Computed values

[EAM (force field)] orthorhombic Al₅Co₆Ta (space group Cmmm, #65): unit-cell volume = 322.5 Å³, number of atoms in the cell = 24
[r²SCAN] tetragonal Co₄Ga₂WZr (space group P4/mmm, #123): unit-cell volume (8 atoms) = 105.4 Å³, volume per atom = 13.17 Å³
[GGA-PBEsol] trigonal AgAuCl₆ (space group P312, #149): unit-cell volume (Z = 1) = 181.3 Å³
[SevenNet-l3i5 (machine-learned potential)] tetragonal Hf₃O₈Zr (space group P4̄m2, #115): unit-cell volume = 136.6 Å³, number of atoms in the cell = 12
[MACE-MPA-0 (machine-learned potential)] hexagonal La₂MoN₂O₂ (space group P6̄m2, #187): unit-cell volume (7 atoms) = 113.9 Å³
[r²SCAN] orthorhombic Ba₂O₃Zr (space group Immm, #71): unit-cell volume (Z = 2) = 230.2 Å³
[PW91] zinc-blende CHf: unit-cell volume (8 atoms) = 129.5 Å³
[r2SCAN+rVV10] hexagonal In₅S₄Sc (space group P6₃/mmc, #194): unit-cell volume (Z = 2) = 483.2 Å³